At the r2SCAN level, La$_3$CuO$_6$ (P2/m) (T/K = 300) shows a phononic part of the thermal conductivity for heat flow along the crystallographic a axis of 6.4 W m-1 K-1, a lattice contribution to the b-axis thermal conductivity of 6.3 W m-1 K-1 and a lattice thermal conductivity along [001] of 5.5 W m-1 K-1. At the r2SCAN level, epsilon-Co$_3$N (T/K = 300) (remark: metallic, and in good metals electrons carry most of the heat; the lattice part leaves out scattering by electrons, so may be too high) shows a phononic part of the thermal conductivity for heat flow along the crystallographic a axis of 9.1 W m-1 K-1, a lattice contribution to the b-axis thermal conductivity of 9.1 W m-1 K-1 and a lattice thermal conductivity along [001] of 12 W m-1 K-1. According to r2SCAN, CdGa$_4$P$_4$S (R3m) (T/K = 300) has a κ$_L$ of 23 W m-1 K-1, a lattice thermal conductivity κ$_{pure}$ of isotopically pure material of 24 W m-1 K-1, a κ$_{ph}$ with boundary scattering for 100 nm grains of 9.7 W m-1 K-1, a lattice heat diffusivity of 13 mm²/s, a C$_V$ per unit volume of 1.73 MJ/(m³ K) and a heat-capacity-weighted anharmonic phonon linewidth as a percentage of frequency of 0.65. At the r²SCAN+U level, PbFeGe3O7(OH)2·H2O (P21/m) (at 300 K) shows a κ$_L$ of 2.2 W m-1 K-1, a lattice thermal conductivity κ$_{pure}$ of isotopically pure material of 2.2 W m-1 K-1, a κ$_{ph}$ with boundary scattering for 100 nm grains of 1.8 W m-1 K-1, a lattice heat diffusivity of 0.88 mm²/s and a C$_V$ per unit volume of 2.53 MJ/(m³ K). According to r2SCAN, Ge$_2$P$_2$S$_6$ (P2$_1$/c) (T/K = 300) has a phononic part of the thermal conductivity for heat flow along the crystallographic a axis of 2.8 W m-1 K-1, a lattice contribution to the b-axis thermal conductivity of 0.95 W m-1 K-1 and a lattice thermal conductivity along [001] of 1.7 W m-1 K-1. At the r2SCAN level, Y3RuO7 (C2221) (at 300 K) shows a phononic part of the thermal conductivity for heat flow along the crystallographic a axis of 2.0 W m-1 K-1, a lattice contribution to the b-axis thermal conductivity of 1.9 W m-1 K-1 and a lattice thermal conductivity along [001] of 2.7 W m-1 K-1. At the r2SCAN level, Zr$_3$Ni$_4$Bi$_4$ (I$\bar{4}$2m) (T/K = 300) shows a κ$_L$ of 6.3 W m-1 K-1, a lattice thermal conductivity κ$_{pure}$ of isotopically pure material of 6.4 W m-1 K-1, a κ$_{ph}$ with boundary scattering for 100 nm grains of 3.3 W m-1 K-1, a lattice heat diffusivity of 3.4 mm²/s, a C$_V$ per unit volume of 1.84 MJ/(m³ K) and a heat-capacity-weighted anharmonic phonon linewidth as a percentage of frequency of 0.62. According to r2SCAN, GaN (P4$_2$/mnm) (T/K = 300) has a κ$_L$ of 150 W m-1 K-1, a lattice thermal conductivity κ$_{pure}$ of isotopically pure material of 160 W m-1 K-1, a κ$_{ph}$ with boundary scattering for 100 nm grains of 36 W m-1 K-1, a lattice heat diffusivity of 62 mm²/s, a C$_V$ per unit volume of 2.47 MJ/(m³ K) and a heat-capacity-weighted anharmonic phonon linewidth as a percentage of frequency of 0.55. As measured, GaN (P63mc) has a thermal conductivity of 220 W/(m K). According to r2SCAN, Al₂GaInO₆ (C2/c) (temperature: 300 K) has a phononic part of the thermal conductivity for heat flow along the crystallographic a axis of 5.8 W m-1 K-1, a lattice contribution to the b-axis thermal conductivity of 5.1 W m-1 K-1 and a lattice thermal conductivity along [001] of 7.5 W m-1 K-1. At the r²SCAN+rVV10 level, Sr3Bi2Te2S4 (R-3m) (at 300 K) shows a κ$_L$ of 2.3 W m-1 K-1, a lattice thermal conductivity κ$_{pure}$ of isotopically pure material of 2.4 W m-1 K-1, a κ$_{ph}$ with boundary scattering for 100 nm grains of 1.7 W m-1 K-1, a lattice heat diffusivity of 1.7 mm²/s, a C$_V$ per unit volume of 1.35 MJ/(m³ K) and a heat-capacity-weighted anharmonic phonon linewidth as a percentage of frequency of 1.7. According to r2SCAN, Pr$_3$AsS$_5$Cl$_2$ (Cc) (T/K = 600) has a κ$_L$ of 0.64 W m-1 K-1, a lattice thermal conductivity κ$_{pure}$ of isotopically pure material of 0.64 W m-1 K-1, a κ$_{ph}$ with boundary scattering for 100 nm grains of 0.57 W m-1 K-1, a lattice heat diffusivity of 0.39 mm²/s, a C$_V$ per unit volume of 1.65 MJ/(m³ K) and a heat-capacity-weighted anharmonic phonon linewidth as a percentage of frequency of 5.9. According to r²SCAN+rVV10, K$_2$PaSe$_3$ (C2/m) (T/K = 600) has a phononic part of the thermal conductivity for heat flow along the crystallographic a axis of 1.2 W m-1 K-1, a lattice contribution to the b-axis thermal conductivity of 1.0 W m-1 K-1 and a lattice thermal conductivity along [001] of 0.70 W m-1 K-1.